Computed values

Pa₂Sb in I4/mmm, No. 139; r2SCAN; total magnetic moment per atom 0.5 μB per atom
rock-salt YAs; PET-OMat-S (machine-learned potential); bulk modulus B 74 GPa
AgCo₂Ta in P4/mmm, No. 123; PBEsol; E_f 0.0 eV per atom
IrTh₃ in I-42m, No. 121; r2SCAN, from the Fermi surface; average unscreened plasma frequency 2.43 eV
HF₄N in P2₁, No. 4; HSE06; calculated energy gap 9.0 eV
Sb₂Te₃, 2D sheet, in-plane εxx = εyy = -0.5%; PET-OMAD-S+D3(BJ) (machine-learned potential); E(ε) − E(0) 0.251 meV per atom; average in-plane stress σ2D (+ tensile, − compressive) -0.270 N/m
B2 ZnZr, (211) facet; r2SCAN; work function φ 3.8 eV
δ-AlLiO₂; r2SCAN; crystal density 3.53 g/cm³; signed distance to the hull of all other phases (positive above) 31 meV per atom; energy of cohesion 5.65 eV per atom [experiment: density 3.51 g/cm³ (δ)]